crystal & symmetry & functional & result \\
\hline
TaMo7N8 & P3m1, trigonal & PBE & unit cell volume (Z = 1) 163.7 Å³ \\
CaLuNO & Pmma & r2SCAN-L & unit cell volume 128.6 Å³; number of formula units Z 2; volume per atom 16.08 Å³ \\